Within rev-vdW-DF2, OsO2 (P42/mnm) is found to have a spin moment of Os of 0.00 μB.